## InGaN2 (P-4m2)
rev-vdW-DF2 results
cell volume (4 atoms): 55.43 Å³

## Sc3HfN4 (Cmmm)
PET-OMat-S (machine-learned potential) results
cell volume: 184.5 Å³
number of formula units Z: 2

## V2NbN3 (P-62m)
PBEsol results
cell volume (Z = 2): 118.6 Å³

## TaW3Mo2 (Amm2)
PET-OMat-S (machine-learned potential) results
cell volume: 196.1 Å³
number of atoms in the cell: 12

## Bi2Te3 (R3m)
HSE06+D3 results
cell volume (hexagonal axes, Z = 3): 491.8 Å³

## BePt2S3 (I-4m2)
HSE06 results
cell volume (Z = 2): 206.3 Å³

## IrCu (R-3m)
MACE-MPA-0 (machine-learned potential) results
cell volume (hexagonal axes): 80.30 Å³
number of atoms in the cell: 6

## Sr2Rh2CuGe3 (Amm2)
r²SCAN results
cell volume (Z = 2): 320.5 Å³

## As3AlN4 (R3m)
r²SCAN results
cell volume (hexagonal axes, Z = 3): 387.9 Å³

## Ba2La2Cu4O9 (P4mm)
r²SCAN results
cell volume (Z = 1): 239.5 Å³
volume per atom: 14.09 Å³

## ordered Sn0.2Ge0.8S0.2Te0.8 (R3m)
rev-vdW-DF2 results
cell volume (hexagonal axes, 30 atoms): 811.0 Å³

## MgCdTe2 (Pmc2_1)
HSE06 results
cell volume: 276.5 Å³
number of formula units Z: 2
volume per atom: 34.56 Å³

## Y5Pd2Cu2 (I4/mmm)
r²SCAN results
cell volume (18 atoms): 404.1 Å³

## MgPbSn2Te4 (Cmmm)
r²SCAN results
cell volume (16 atoms): 502.8 Å³
volume per atom: 31.43 Å³

## ordered Mg0.75Zn0.25Te (P-43m)
PET-OMat-S+D3(BJ) (machine-learned potential) results
cell volume: 254.5 Å³
number of atoms in the cell: 8

## YCN (C2/m)
r²SCAN results
cell volume: 170.1 Å³
number of formula units Z: 4
volume per atom: 14.17 Å³

## Ti2TeSe6 (C2/m)
r2SCAN+D3(BJ) results
cell volume (Z = 2): 441.3 Å³
volume per atom: 24.52 Å³

## BaLaGe (Pnma)
r²SCAN results
cell volume: 412.7 Å³
number of formula units Z: 4

## La3Cu2Ga4 (C2/m)
HSE12 results
cell volume: 405.7 Å³
number of formula units Z: 2
volume per atom: 22.54 Å³

## TiTaWSi6 (P2)
PBEsol results
cell volume: 124.2 Å³
number of atoms in the cell: 9

## spinel FeCr2S4 (Fd-3m)
r2SCAN+rVV10 results
cell volume: 975.0 Å³
number of formula units Z: 8

## Ca6Lu2O9 (P-3m1)
r²SCAN results
cell volume: 230.9 Å³
number of atoms in the cell: 17
volume per atom: 13.58 Å³

## Rb2PdSe2 (Immm)
PBE0 results
cell volume (Z = 2): 297.9 Å³
volume per atom: 29.79 Å³

## Pd6Au5As (Cmmm)
r²SCAN results
cell volume: 786.7 Å³
number of formula units Z: 4
volume per atom: 16.39 Å³

## TaNbW10 (P-1)
HSE06 results
cell volume: 193.2 Å³
number of atoms in the cell: 12

## MgCdRh8Zn4Ge2 (I4/mmm)
HSE06 results
cell volume: 443.4 Å³
number of formula units Z: 2

## PtCoNi2 (R3m)
PBE results
cell volume (hexagonal axes, 12 atoms): 148.9 Å³

## LaAgCu (P-6m2)
PBE results
cell volume (3 atoms): 69.52 Å³
volume per atom: 23.17 Å³

## L12 LaSn3
AM05 results
cell volume: 107.7 Å³
number of atoms in the cell: 4

## InPd2Ga (Cmcm)
PET-OMat-S (machine-learned potential) results
cell volume: 267.6 Å³
number of formula units Z: 4

## InGaAlP3 (Imm2)
PBEsol results
cell volume (Z = 2): 262.5 Å³

## HfTi2PtAu2Al3 (Amm2)
r²SCAN results
cell volume (Z = 2): 305.0 Å³